Crystal  Symmetry  Method  E_f [eV/atom]
rhombohedral Nb₃O₆Zr  R3̄  DFT-r2SCAN  -2.9
orthorhombic Fe₁₄GeMn  Cmmm  DFT-r2SCAN  0.0
tetragonal CdS₄SnTl₂  I4̄2m  r²SCAN+rVV10  -0.6
tetragonal NaO₈PmSe₂  I4̄m2  DFT-r2SCAN  -1.7